DFT results

When N-niobia [C2/m] (under biaxial strain of +3% in the (100) plane) is calculated with r2SCAN+rVV10, the hole effective mass (harmonic mean over directions) is 8.810 mₑ, the E(ε) − E(0) is 20.18 meV per atom and the mean in-plane stress (negative in compression) is 7.617 GPa.

We ran r2SCAN+rVV10 on Sr2BeSiH2 [P63/mmc] and found that its density ρ is 3.15 g/cm3, its energy relative to competing phases is 55 meV per atom, its cohesive energy per atom is 3.36 eV atom⁻¹ and its Fermi-level density of states is 0.13 per eV per atom.

We ran r2SCAN on iridium-193 Mössbauer spectra of MgIr8 [I4/mmm] and found that its mean isomer shift δ with respect to metallic iridium is 0.15 mm/s.

We ran r2SCAN on ScHfGa4 [Immm] and found that its elastic constant C11 is 185 GPa, its elastic constant C12 is 88.3 GPa, its elastic constant C13 is 66.8 GPa, its elastic constant C22 is 122 GPa, its elastic constant C23 is 87.2 GPa and its elastic constant C33 is 184 GPa.

We ran r2SCAN+rVV10 on C14H14N4O4 [P-1] and found that its hole mass along an axis tilted 6° from [111] is 41 mₑ.

Measurements on BaTiO3 (tetragonal, P4mm) find a band gap of 3.2 eV (approximate). When barium titanium oxide (BaTiO3) [C2/m] is calculated with HSE06, the theoretical band-gap energy is 5.41 eV.

When CsTlAg2Br6 [R3] is calculated with r2SCAN+rVV10 shifted to the HSE06 gap, the ordinary refractive index at 589 nm is 2.41 and the n_c(589 nm) is 2.21.

When ordered Hg0.25Zn0.75S [Pmn21] is calculated with r2SCAN, the vib. free energy (50 K) is 36 meV per atom, the vib. free energy (100 K) is 31 meV per atom, the vib. free energy (200 K) is 12 meV per atom, the vib. free energy (298 K) is -17 meV per atom, the vib. free energy (600 K) is -148 meV per atom and the vib. free energy (1000 K) is -380 meV per atom.